At the r2SCAN level, α-NbO2 in I41/a shows a unit cell volume (Z = 32) of 1129 Å³.
At the r2SCAN+D3(BJ)-ATM level, SnSiO4 in Pmmm shows a unit cell volume of 119.9 Å³ and a number of formula units Z of 2.